AuCuPd8 [Cmmm] by EAM (force field) => cell volume V (20 atoms) 293.8 Å³, volume per atom 14.69 Å³
LaMn7O12 [Im-3] by DFT (r2SCAN) => cell volume V 414.8 Å³, number of atoms in the cell 40